DFT results

Task: estimate the r²SCAN result for lithium hexafluoroaurate in No. 148 (at 300 K).
Answer: frequency at 50% cumulative lattice thermal conductivity 45 cm^-1 and frequency at 90% cumulative lattice thermal conductivity 212 cm^-1

Q: What does r²SCAN give for CdAl4As4S in No. 160 (at 600 K)?
A: The frequency at 50% cumulative lattice thermal conductivity is 76 cm^-1 and the frequency at 90% cumulative lattice thermal conductivity is 132 cm^-1.

Q: What does r2SCAN+rVV10 give for the mercury cadmium telluride HgCd2Te3 in No. 9 (at 300 K)?
A: The frequency at 50% cumulative lattice thermal conductivity is 16 cm^-1 and the frequency at 90% cumulative lattice thermal conductivity is 70 cm^-1.

Task: estimate the r2SCAN+U result for monoclinic iron(III) niobate in No. 13 (at 600 K).
Answer: frequency at 50% cumulative lattice thermal conductivity 89 cm^-1 and frequency at 90% cumulative lattice thermal conductivity 304 cm^-1

Task: estimate the r²SCAN result for Sc2(SeO3)2(SeO4) in No. 14 (at 300 K).
Answer: frequency at 50% cumulative lattice thermal conductivity 46 cm^-1 and frequency at 90% cumulative lattice thermal conductivity 666 cm^-1

Q: What does r²SCAN give for Ce2N2Se in No. 164 (at 600 K)?
A: The frequency at 50% cumulative lattice thermal conductivity is 76 cm^-1 and the frequency at 90% cumulative lattice thermal conductivity is 127 cm^-1.

Task: estimate the r²SCAN result for Ba2Y(BO3)2Cl in P21/m (at 300 K).
Answer: frequency at 50% cumulative lattice thermal conductivity 43 cm^-1 and frequency at 90% cumulative lattice thermal conductivity 216 cm^-1

Task: estimate the r2SCAN+U result for the magnesium manganese oxide Mg6MnO8 in No. 225 (at 300 K).
Answer: frequency at 50% cumulative lattice thermal conductivity 113 cm^-1 and frequency at 90% cumulative lattice thermal conductivity 346 cm^-1

Task: estimate the r²SCAN result for magnesium oxide in No. 166 (at 300 K).
Answer: frequency at 50% cumulative lattice thermal conductivity 225 cm^-1 and frequency at 90% cumulative lattice thermal conductivity 382 cm^-1

Task: estimate the r²SCAN result for bismuth dioxide in No. 15 (at 600 K).
Answer: frequency at 50% cumulative lattice thermal conductivity 49 cm^-1 and frequency at 90% cumulative lattice thermal conductivity 201 cm^-1

Q: What does r2SCAN+rVV10 give for α-arsenic triselenide (at 300 K)?
A: The frequency at 50% cumulative lattice thermal conductivity is 37 cm^-1 and the frequency at 90% cumulative lattice thermal conductivity is 83 cm^-1.

Task: estimate the r2SCAN+rVV10 result for the manganese platinum selenide Mn2PtSe6 in No. 12 (at 300 K).
Answer: frequency at 50% cumulative lattice thermal conductivity 51 cm^-1 and frequency at 90% cumulative lattice thermal conductivity 103 cm^-1

Task: estimate the r²SCAN result for the calcium ruthenium oxide Ca2Ru2O7 in No. 46 (at 300 K).
Answer: frequency at 50% cumulative lattice thermal conductivity 51 cm^-1 and frequency at 90% cumulative lattice thermal conductivity 297 cm^-1

Task: estimate the r²SCAN result for intermetallic ScNbCo2Bi2 in No. 31 (at 300 K).
Answer: frequency at 50% cumulative lattice thermal conductivity 61 cm^-1 and frequency at 90% cumulative lattice thermal conductivity 102 cm^-1

Task: estimate the r2SCAN+rVV10 result for ordered W0.875Mo0.125Se2 in No. 187 (at 300 K).
Answer: frequency at 50% cumulative lattice thermal conductivity 59 cm^-1 and frequency at 90% cumulative lattice thermal conductivity 103 cm^-1

Task: estimate the r2SCAN+U result for MnSb2O4 in P42/mbc (at 600 K).
Answer: frequency at 50% cumulative lattice thermal conductivity 41 cm^-1 and frequency at 90% cumulative lattice thermal conductivity 255 cm^-1

Q: What does r²SCAN give for pyrochlore Sm2Tc2O7 (at 600 K)?
A: The frequency at 50% cumulative lattice thermal conductivity is 59 cm^-1 and the frequency at 90% cumulative lattice thermal conductivity is 212 cm^-1.

Task: estimate the r2SCAN+rVV10 result for lead metavanadate in No. 12 (at 300 K).
Answer: frequency at 50% cumulative lattice thermal conductivity 60 cm^-1 and frequency at 90% cumulative lattice thermal conductivity 561 cm^-1

Task: estimate the r2SCAN+U result for the zinc nickel platinum oxide ZnNiPtO4 in No. 74 (at 600 K).
Answer: frequency at 50% cumulative lattice thermal conductivity 59 cm^-1 and frequency at 90% cumulative lattice thermal conductivity 133 cm^-1

Task: estimate the r²SCAN result for the sodium silver arsenide Na2AgAs in No. 63 (at 300 K).
Answer: frequency at 50% cumulative lattice thermal conductivity 42 cm^-1 and frequency at 90% cumulative lattice thermal conductivity 123 cm^-1

Task: estimate the r²SCAN result for K2ThTeO6 in No. 225 (at 600 K).
Answer: frequency at 50% cumulative lattice thermal conductivity 76 cm^-1 and frequency at 90% cumulative lattice thermal conductivity 170 cm^-1

Task: estimate the r2SCAN+U+rVV10 result for Sr2CrO3Br in No. 129 (at 300 K).
Answer: frequency at 50% cumulative lattice thermal conductivity 60 cm^-1 and frequency at 90% cumulative lattice thermal conductivity 268 cm^-1

Q: What does r²SCAN give for niobium(III) oxide in No. 148 (at 600 K)?
A: The frequency at 50% cumulative lattice thermal conductivity is 64 cm^-1 and the frequency at 90% cumulative lattice thermal conductivity is 142 cm^-1.

Task: estimate the r²SCAN result for NASICON-type cesium zirconium phosphate (at 300 K).
Answer: frequency at 50% cumulative lattice thermal conductivity 78 cm^-1 and frequency at 90% cumulative lattice thermal conductivity 236 cm^-1

Task: estimate the r²SCAN result for LaVO4 in I41/a (at 600 K).
Answer: frequency at 50% cumulative lattice thermal conductivity 69 cm^-1 and frequency at 90% cumulative lattice thermal conductivity 334 cm^-1

Task: estimate the r²SCAN result for Li2BaMg(PO4)2 in P-3 (at 300 K).
Answer: frequency at 50% cumulative lattice thermal conductivity 58 cm^-1 and frequency at 90% cumulative lattice thermal conductivity 231 cm^-1

Task: estimate the r²SCAN result for Cu2HgSnSe2S2 in Fmm2 (at 300 K).
Answer: frequency at 50% cumulative lattice thermal conductivity 23 cm^-1 and frequency at 90% cumulative lattice thermal conductivity 83 cm^-1

Q: What does r²SCAN give for the calcium rhodium zirconium oxide Ca2RhZrO6 in No. 14 (at 600 K)?
A: The frequency at 50% cumulative lattice thermal conductivity is 74 cm^-1 and the frequency at 90% cumulative lattice thermal conductivity is 201 cm^-1.

Task: estimate the r²SCAN result for Mg2InSbN4 in No. 31 (at 300 K).
Answer: frequency at 50% cumulative lattice thermal conductivity 68 cm^-1 and frequency at 90% cumulative lattice thermal conductivity 144 cm^-1

Q: What does r²SCAN give for the strontium lanthanum niobium nitride Sr2LaNbN4 in No. 31 (at 300 K)?
A: The frequency at 50% cumulative lattice thermal conductivity is 47 cm^-1 and the frequency at 90% cumulative lattice thermal conductivity is 125 cm^-1.

Q: What does r²SCAN give for orthorhombic distrontium silicide (at 600 K)?
A: The frequency at 50% cumulative lattice thermal conductivity is 40 cm^-1 and the frequency at 90% cumulative lattice thermal conductivity is 121 cm^-1.

Q: What does r2SCAN+U give for ilmenite-type manganese metagermanate (at 300 K)?
A: The frequency at 50% cumulative lattice thermal conductivity is 78 cm^-1 and the frequency at 90% cumulative lattice thermal conductivity is 195 cm^-1.